DFT results

formula & symmetry & case & method & remark & result \\
\hline
InBaF5 & Immm, #71 & - & HSE06 & - & calculated E_g (direct) 7.58 eV; bandgap calculated with spin–orbit coupling (SOC) 7.18 eV \\
GaSc3O6 & Ia-3, #206 & nonmagnetic calculation & r2SCAN+rVV10 & - & calculated E_g (direct) 3.26 eV \\
Zn2OS & I-42d, #122 & - & r2SCAN & - & calculated E_g (direct) 1.72 eV \\
TiMgNd2O6 & P21/c, #14 & - & HSE06 & 4f levels left out & calculated E_g (direct) 5.13 eV \\